DFT results

AgCrS2 (P63/mmc)
functional: r2SCAN
unit cell volume: 156.6 Å³
number of atoms in the cell: 8

GdIr3 (Pm-3m)
functional: r2SCAN
cell volume V: 66.40 Å³
number of formula units Z: 1

AlB2-type VB2 (P6/mmm)
functional: PBE
unit cell volume: 23.55 Å³
number of formula units Z: 1

InAlTe2 (I4/mcm)
functional: vdW-DF-C09
unit cell volume: 471.8 Å³
number of formula units Z: 4

KFeZr2F11 (C2/m)
functional: PBE+U
unit cell volume: 481.8 Å³
number of atoms in the cell: 30

NaTaCl6 (R-3)
functional: PBE
unit-cell volume (hexagonal axes, 24 atoms): 701.0 Å³
volume per atom: 29.21 Å³

LiCuInAlS4 (I-4)
functional: revPBE0
cell volume: 335.1 Å³
number of formula units Z: 2

ScBiO3 (Pm-3m)
functional: r2SCAN
volume of the unit cell: 65.83 Å³
number of formula units Z: 1
volume per atom: 13.17 Å³

ScRuPdAl (Pmmm)
functional: r2SCAN
conventional cell volume (Z = 1): 60.52 Å³
volume per atom: 15.13 Å³

Pb2GeS4 (P21)
functional: r²SCAN+rVV10
cell volume V (14 atoms): 352.2 Å³
volume per atom: 25.16 Å³

MgAg (R-3m)
functional: PET-MAD-S 1.6 (machine-learned potential)
volume of the conventional unit cell (hexagonal axes, 6 atoms): 112.6 Å³

Rb2TiBrCl5 (I4mm)
functional: MS1
conventional cell volume: 546.2 Å³
number of formula units Z: 2

YSc3As4 (R-3m)
functional: PBEsol
unit-cell volume (hexagonal axes, Z = 3): 499.8 Å³
volume per atom: 20.82 Å³

TaMoS2Te2 (P3m1)
functional: r²SCAN+D3(BJ)
cell volume V (12 atoms): 264.2 Å³

SrTa3O4 (Amm2)
functional: r2SCAN
conventional cell volume (Z = 10): 1138 Å³

Na3Co7O14 (Cm)
functional: r²SCAN+U+rVV10
unit cell volume (48 atoms): 521.3 Å³
volume per atom: 10.86 Å³

SrCoF5 (P21/c)
functional: r²SCAN+U
unit cell volume (Z = 8): 735.8 Å³

Ti4Fe2In5 (P2/m)
functional: r2SCAN
volume of the conventional unit cell: 201.1 Å³
number of atoms in the cell: 11

ZrLi (P4/nmm)
functional: PET-OMAD-S (machine-learned potential)
unit-cell volume: 84.05 Å³
number of atoms in the cell: 4
volume per atom: 21.01 Å³

SiGeC2 (P-4m2)
functional: PET-OMAD-S (machine-learned potential)
volume of the unit cell: 88.76 Å³
number of atoms in the cell: 8
volume per atom: 11.09 Å³

B2 FeAl
functional: PBE
unit-cell volume (2 atoms): 23.74 Å³

InGa2P3 (C2/m)
functional: GFN1-xTB (tight binding)
cell volume V: 574.8 Å³
number of atoms in the cell: 24

Pd(HF2)F4 (C2/m)
functional: r2SCAN
unit cell volume (16 atoms): 200.5 Å³

ZrTiSn2Te8 (Cm)
functional: r²SCAN+rVV10
unit cell volume: 751.3 Å³
number of atoms in the cell: 24